DFT results

1. rhombohedral ZrP2S6 [R3, No. 146]: r2SCAN+rVV10 electron mass (in the ab plane) 1.4 m_e, electron mass (along c) 2.7 m_e
2. triclinic ReCO4N3H6 [P-1, No. 2]: r2SCAN+rVV10 electron mass (at 7° from a) 3.5 m_e, electron mass (at 17° from b) 27 m_e
3. monoclinic C5H12ClN [P21/c, No. 14]: r2SCAN+rVV10 electron mass (along b) 2.3 m_e, electron mass (along c) 3.3 m_e, electron mass (normal to the bc plane) 26 m_e
4. orthorhombic Cs2SiAs2 [Ibam, No. 72]: r2SCAN+rVV10 electron mass (along c) 0.59 m_e, electron mass (along a) 1.1 m_e, electron mass (along b) 1.1 m_e
5. monoclinic SrCu(OH)4·H2O [P2/c, No. 13]: r²SCAN electron mass (along b) 13 m_e, electron mass (at 18° from [10−1]) 14 m_e
6. HgRh(SO4)2 [P-1]: r²SCAN electron mass (at 17° from the normal to the bc plane) 3.3 m_e, electron mass (at 12° from [011]) 3.4 m_e, electron mass (at 22° from the normal to the ac plane) 9.3 m_e
7. Ga2VI8 [C2/m]: r2SCAN+U+rVV10 electron mass (at 2° from a) 0.39 m_e, electron mass (along b) 0.52 m_e, electron mass (at 2° from the normal to the ab plane) 3.0 m_e
8. orthorhombic CoCaB14 [Imma, No. 74]: r²SCAN electron mass (along b) 0.36 m_e, electron mass (along c) 0.62 m_e, electron mass (along a) 2.0 m_e
9. monoclinic Bi6MgO16S2 [C2, No. 5]: r²SCAN electron mass (at 5° from the normal to the ab plane) 0.46 m_e, electron mass (along b) 0.49 m_e, electron mass (at 5° from a) 2.5 m_e
10. RbSb(AsO4)2 [P-3]: r²SCAN electron mass (in the ab plane) 0.55 m_e, electron mass (along c) 0.95 m_e
11. monoclinic MoO5Te [P21/c, No. 14]: r2SCAN+rVV10 electron mass (along [101]) 1.7 m_e, electron mass (at 11° from [10−1]) 3.1 m_e, electron mass (along b) 9.1 m_e
12. monoclinic CsLaC2O6 [C2/c, No. 15]: r²SCAN electron mass (normal to the bc plane) 1.6 m_e, electron mass (along b) 3.6 m_e, electron mass (along c) 5.2 m_e
13. rhombohedral VIn2ScO6 [R3, No. 146]: r2SCAN+U electron mass (in the ab plane) 0.47 m_e, electron mass (along c) 0.68 m_e
14. rhombohedral TiIn2CdO6 [R3, No. 146]: r²SCAN electron mass (in the ab plane) 0.33 m_e, electron mass (along c) 0.47 m_e
15. tetragonal LiNa5O2Se [P4/mmm, No. 123]: r²SCAN electron mass (in the ab plane) 0.42 m_e, electron mass (along c) 0.39 m_e
16. CaCo2Mn4O12 [C2]: r2SCAN+U+rVV10 electron mass (at 2° from the normal to the bc plane) 1.7 m_e, electron mass (along b) 1.9 m_e, electron mass (at 2° from c) 4.1 m_e
17. pseudowollastonite-type BaGeO3: r²SCAN electron mass (at 7° from the normal to the ab plane) 0.49 m_e, electron mass (across that direction) 0.46 m_e
18. Ba7SrTi8O24 [I4mm]: r²SCAN electron mass (in the ab plane) 0.48 m_e, electron mass (along c) 13 m_e
19. AcCuIO6 [C2]: r²SCAN electron mass (at 9° from the normal to the bc plane) 3.0 m_e, electron mass (at 9° from c) 14 m_e, electron mass (along b) 24 m_e
20. orthorhombic Tl2CsF3 [Pmc21, No. 26]: r2SCAN+rVV10 electron mass (along c) 0.25 m_e, electron mass (along a) 0.66 m_e, electron mass (along b) 7.4 m_e
21. C13H16Ru [P-1]: r2SCAN+rVV10 electron mass (at 15° from [11−1]) 5.3 m_e, electron mass (at 21° from b) 10 m_e, electron mass (at 18° from [101]) 15 m_e
22. rhombohedral Mg3EuCs4F12 [R-3m, No. 166]: r²SCAN electron mass (in the ab plane) 0.49 m_e, electron mass (along c) 0.44 m_e
23. monoclinic C10H18F6N4Si [P21/c, No. 14]: r2SCAN+rVV10 electron mass (at 4° from the normal to the bc plane) 4.5 m_e, electron mass (along b) 8.6 m_e, electron mass (at 4° from c) 23 m_e
24. ThPaSbN2 [I4mm]: r²SCAN electron mass (in the ab plane) 0.68 m_e, electron mass (along c) 0.93 m_e
25. triclinic CrS2O8 [P1, No. 1]: r2SCAN+U electron mass (at 2° from [110]) 5.3 m_e, electron mass (at 12° from [1−1−1]) 25 m_e, electron mass (at 17° from the normal to the ab plane) 39 m_e
26. orthorhombic RhRb2Se2 [Immm, No. 71]: r2SCAN+rVV10 electron mass (along a) 1.1 m_e, electron mass (along b) 4.6 m_e, electron mass (along c) 5.7 m_e
27. triclinic Y3BO3S3 [P-1, No. 2]: r²SCAN electron mass (at 2° from [1−10]) 0.42 m_e, electron mass (at 25° from the normal to the bc plane) 0.44 m_e, electron mass (normal to the ab plane) 26 m_e
28. trigonal ZnRaPH [P3m1, No. 156]: r²SCAN electron mass (in the ab plane) 0.15 m_e, electron mass (along c) 2.2 m_e
29. monoclinic CrI2Br [C2/m, No. 12]: r2SCAN+U+rVV10 electron mass (at 4° from the normal to the ab plane) 1.1 m_e, electron mass (along b) 2.6 m_e, electron mass (at 4° from a) 3.4 m_e
30. orthorhombic SeS [P212121, No. 19]: r2SCAN+rVV10 electron mass (along a) 0.49 m_e, electron mass (along c) 2.1 m_e, electron mass (along b) 2.1 m_e
31. triclinic C18H13Cl2N3OS [P-1, No. 2]: r2SCAN+rVV10 electron mass (at 6° from a) 4.2 m_e, electron mass (at 20° from [011]) 36 m_e, electron mass (at 27° from [11−1]) 45 m_e
32. triclinic C14H24AuKN2O6S2 [P-1, No. 2]: r2SCAN+rVV10 electron mass (along b) 0.65 m_e, electron mass (at 14° from the normal to the bc plane) 6.5 m_e, electron mass (at 3° from the normal to the ab plane) 27 m_e